First-principles data

Calculations on Ir3Mn (I4/mmm) with r2SCAN yield a shortest Ir–Ir bond length of 2.70 Å and a first-neighbor distance r(Mn–Ir) of 2.70 Å.
With r2SCAN+U+rVV10, we obtain for Br6NaTiTl2 (P-1) a first-neighbor distance r(Ti–Br) of 2.56 Å, a first-neighbor distance r(Na–Br) of 2.83 Å and a first-neighbor distance r(Tl–Br) of 3.32 Å.
Calculations on BaGaNaS3 (Pnma) with r2SCAN yield a first-neighbor distance r(Ga–S) of 2.23 Å, a first-neighbor distance r(Na–S) of 2.74 Å and a first-neighbor distance r(Ba–S) of 3.18 Å.
Calculations on Cu5FeSc6 (Immm) with r2SCAN yield a first-neighbor distance r(Sc–Cu) of 2.75 Å and a first-neighbor distance r(Sc–Fe) of 2.75 Å.
With r2SCAN, we obtain for Mg2Pd8Zn (P4/mmm) a first-neighbor distance r(Pd–Zn) of 2.51 Å, a first-neighbor distance r(Mg–Pd) of 2.75 Å and a shortest Pd–Pd bond length of 2.77 Å.
Calculations on V2Te2O9 (Fdd2) with r2SCAN yield a first-neighbor distance r(V–O) of 1.60 Å and a first-neighbor distance r(Te–O) of 1.87 Å.
With r2SCAN+rVV10, we obtain for orthorhombic barium bromide a first-neighbor distance r(Ba–Br) of 3.21 Å.
With r2SCAN, we obtain for MnNiScSi2 (I-4m2) a shortest Si–Si bond length of 2.30 Å, a first-neighbor distance r(Mn–Si) of 2.35 Å, a first-neighbor distance r(Ni–Si) of 2.35 Å and a first-neighbor distance r(Sc–Si) of 2.92 Å.
With r2SCAN+rVV10, we obtain for Pd2RhSe6 (C2/m) a first-neighbor distance r(Rh–Se) of 2.47 Å and a first-neighbor distance r(Pd–Se) of 2.48 Å.
Calculations on Ge3Ir2RuSc3 (Amm2) with r2SCAN yield a first-neighbor distance r(Ru–Ge) of 2.48 Å, a first-neighbor distance r(Ir–Ge) of 2.52 Å and a first-neighbor distance r(Sc–Ge) of 2.76 Å.
Calculations on CuGaLa (P-6m2) with r2SCAN yield a first-neighbor distance r(Cu–Ga) of 2.58 Å, a first-neighbor distance r(La–Ga) of 3.17 Å and a first-neighbor distance r(La–Cu) of 3.20 Å.
Calculations on PdRb2S4W (Fddd) with r2SCAN+rVV10 yield a first-neighbor distance r(W–S) of 2.24 Å, a first-neighbor distance r(Pd–S) of 2.42 Å and a first-neighbor distance r(Rb–S) of 3.33 Å.
With r2SCAN, we obtain for MgRh2IrC (P4/mmm) a first-neighbor distance r(Ir–C) of 2.00 Å, a first-neighbor distance r(Rh–C) of 2.03 Å and a first-neighbor distance r(Mg–Rh) of 2.85 Å.
Calculations on MgO6Ti2Zn (R3) with r2SCAN yield a first-neighbor distance r(Ti–O) of 1.86 Å, a first-neighbor distance r(Zn–O) of 2.02 Å and a first-neighbor distance r(Mg–O) of 2.05 Å.
Calculations on Ta2Mo4Ga3C3 (C2/c) with r2SCAN yield a first-neighbor distance r(Mo–C) of 2.12 Å, a first-neighbor distance r(Ta–C) of 2.15 Å and a first-neighbor distance r(Mo–Ga) of 2.74 Å.
With r2SCAN, we obtain for CoMg4Zn (I4/mcm) a first-neighbor distance r(Mg–Co) of 2.66 Å and a first-neighbor distance r(Co–Zn) of 2.76 Å.